Calculated properties

r2SCAN+U gives Co2VO4 (P41) a unit cell volume of 295.4 Å³, a number of formula units Z of 4 and a volume per atom of 10.55 Å³.
MACE-MPA-0+D3(BJ) (machine-learned potential) gives ZrGeO4 (I4_1/amd) a unit cell volume of 288.9 Å³, a number of formula units Z of 4 and a volume per atom of 12.04 Å³.
LAK predicts that ScIrRh2 (P4/mmm) has a unit cell volume (Z = 1) of 62.45 Å³.
DFT-r2SCAN gives ordered Ga0.2Sc0.8N (I4/m) a unit cell volume (20 atoms) of 222.5 Å³.
AM05 predicts that MnNiGaSn (F-43m) has a unit cell volume (16 atoms) of 243.7 Å³.
GFN1-xTB (tight binding) gives ordered AlP0.5As0.5 (P-4m2) a unit cell volume of 85.78 Å³ and a number of atoms in the cell of 4.
DFT-HSE06 gives InBN2 (R3m) a unit cell volume (hexagonal axes, Z = 3) of 125.2 Å³.
SevenNet-0 (machine-learned potential) predicts that RuCoAl (Cmcm) has a unit cell volume of 152.6 Å³ and a number of atoms in the cell of 12.
DFT-r2SCAN predicts that LaPd4Sb2 (P4_2/mnm) has a unit cell volume of 279.7 Å³, a number of formula units Z of 2 and a volume per atom of 19.98 Å³.
DFT-r2SCAN predicts that Ti2FePd (Fm-3m) has a unit cell volume (Z = 4) of 236.5 Å³.
DFT-r2SCAN predicts that cubic FeS2 has a unit cell volume of 157.7 Å³ and a number of atoms in the cell of 12.
PET-OMat-S (machine-learned potential) predicts that Mg3S2Se (I4/mmm) has a unit cell volume (Z = 2) of 226.4 Å³ and a volume per atom of 18.87 Å³.